Simulation summary

a-Ge18Sb26Se56
functional: r2SCAN+rVV10
remark: a learned potential made the glass
mean Born effective charge (BEC) on germanium atoms: 2.31 e
mean Born effective charge (BEC) on antimony atoms: 2.43 e
mean Born effective charge (BEC) on selenium atoms: -1.88 e

a-Al0.68Si0.32O1.66
functional: r2SCAN+rVV10
remark: a learned potential made the glass
mean Born effective charge (BEC) on aluminum atoms: 2.77 e
mean Born effective charge (BEC) on oxygen atoms: -1.74 e
mean Born effective charge (BEC) on silicon atoms: 3.17 e

a-H0.4Si0.3N0.2O0.1 (2.102 g/cm3)
functional: r2SCAN+rVV10
remark: a learned potential made the glass
mean Born effective charge (BEC) on hydrogen atoms: -0.38 e
mean Born effective charge (BEC) on nitrogen atoms: -2.24 e
mean Born effective charge (BEC) on oxygen atoms: -1.90 e
mean Born effective charge (BEC) on silicon atoms: 2.63 e

a-As39Se48Te13
functional: r2SCAN+rVV10
remark: a learned potential made the glass
mean Born effective charge (BEC) on arsenic atoms: 1.59 e
mean Born effective charge (BEC) on selenium atoms: -1.26 e
mean Born effective charge (BEC) on tellurium atoms: -0.17 e

a-As39Se52Te9
functional: r2SCAN+rVV10
remark: a learned potential made the glass
mean Born effective charge (BEC) on arsenic atoms: 1.67 e
mean Born effective charge (BEC) on selenium atoms: -1.23 e
mean Born effective charge (BEC) on tellurium atoms: -0.06 e